Computed values

[DFT-r2SCAN] Dy1 Rh1 Si1 [#62]: volume of the conventional unit cell = 213.8 Å³, number of atoms in the cell = 12